{"formula": "Ti2BN", "sg": "P-3m1", "case": "(0001) surface", "xc": "r2SCAN", "WF [eV]": 4.64}